Computed values

| compound | symmetry | theory | remark | magnetic moment per atom [μB/atom] |
|---|---|---|---|---|
| MnIrBr6 | C2 | r2SCAN meta-GGA | the magnetic order is undecided | 0.50 |